First-principles data

With DFT (r2SCAN), we obtain for Ti6Co5Zn (space group Immm) a unit cell volume (Z = 2) of 328.6 Å³. With DFT (r2SCAN), we obtain for ordered CdTe₀.₅S₀.₅ (space group P4̄m2, #115) a cell volume of 120.1 Å³, a number of atoms in the cell of 4 and a volume per atom of 30.02 Å³. Calculations on Ti3MoS8 (space group P-6m2) with GFN1-xTB (tight binding) (remark: doubtful: it relaxed to a cell whose proportions differ from the given one's by over 8%) yield a volume of the conventional unit cell of 208.0 Å³ and a number of atoms in the cell of 12. With hybrid DFT (HSE06), we obtain for KRhF6 (space group R-3) a unit cell volume (hexagonal axes, 24 atoms) of 379.7 Å³.